| Formula | Space group | Method | Remark | Result |
|---|---|---|---|---|
| InSbS3 | Cm | SCAN+rVV10 | - | volume of the unit cell 234.9 Å³; number of atoms in the cell 10 |
| KBF4 | P213, No. 198 | r2SCAN meta-GGA | - | unit cell volume (24 atoms) 329.8 Å³; volume per atom 13.74 Å³ |
| InSiI5 | Cmme, No. 67 | r²SCAN+rVV10 | - | unit-cell volume 1289 Å³; number of atoms in the cell 28 |
| AlCu | R-3m, No. 166 | optB88-vdW | - | cell volume (hexagonal axes) 83.93 Å³; number of atoms in the cell 6 |
| Cs2K3AgAs2 | R-3m | r²SCAN+rVV10 | - | volume of the unit cell (hexagonal axes, Z = 3) 826.3 Å³; volume per atom 34.43 Å³ |
| Ta5W4Co | P4/mmm | r²SCAN+rVV10 | - | cell volume 161.6 Å³; number of formula units Z 1; volume per atom 16.16 Å³ |
| Sr2Pb2Sb2O | I4mm, No. 107 | TM | - | cell volume V (Z = 2) 398.8 Å³ |
| In2GaN3 | I-4m2, No. 119 | DFT (PBEsol) | - | unit cell volume (Z = 2) 168.3 Å³ |
| LuAsO4 | I41/amd | DFT (PBEsol) | - | cell volume (24 atoms) 304.0 Å³ |
| Ca3Mg2Au4 | C2/m, No. 12 | r2SCAN meta-GGA | - | cell volume V (18 atoms) 425.9 Å³ |
| Ag5PdSn2 | Pmm2, No. 25 | vdW-DF | - | volume of the unit cell 163.2 Å³; number of atoms in the cell 8; volume per atom 20.40 Å³ |
| ordered Sn0.25Ge0.75Se | R3m, No. 160 | vdW-DF-cx | - | cell volume (hexagonal axes) 596.3 Å³; number of atoms in the cell 24 |
| HfIr6Si4 | P-6m2, No. 187 | r2SCAN meta-GGA | - | cell volume 158.0 Å³; number of formula units Z 1; volume per atom 14.36 Å³ |
| MnCo3 | Pm-3m, No. 221 | optB88-vdW | doubtful | cell volume (4 atoms) 41.29 Å³ |
| AgIn3N2Se2 | P-4m2, No. 115 | SG4 | - | unit cell volume 164.4 Å³; number of atoms in the cell 8 |
| Na2CuAlP2 | P-4m2, No. 115 | r2SCAN meta-GGA | - | volume of the conventional unit cell 106.6 Å³; number of atoms in the cell 6; volume per atom 17.76 Å³ |
| RuTl3 | P42/mnm, No. 136 | r2SCAN meta-GGA | - | volume of the unit cell (16 atoms) 391.0 Å³ |
| rock-salt HgS | Fm-3m | WC | - | unit cell volume 163.4 Å³; number of formula units Z 4 |
| CdZnSeTe | R3m | DFT (PBE) | - | unit cell volume (hexagonal axes) 359.9 Å³; number of atoms in the cell 12 |
| SnSiO4 | Pmn21 | r2SCAN meta-GGA | - | unit cell volume (12 atoms) 118.7 Å³ |
| Li2In | Cmcm | r2SCAN meta-GGA | - | unit cell volume (Z = 4) 223.0 Å³ |
| BiP3Se2Te4 | Imm2 | r2SCAN meta-GGA | - | volume of the unit cell 518.9 Å³; number of atoms in the cell 20 |
| Ag3P11 | Cm, No. 8 | r2SCAN meta-GGA | - | conventional cell volume 575.1 Å³; number of formula units Z 2 |
| Sc2InYN4 | P4mm, No. 99 | HSE06 hybrid DFT | - | cell volume V 100.1 Å³; number of formula units Z 1; volume per atom 12.51 Å³ |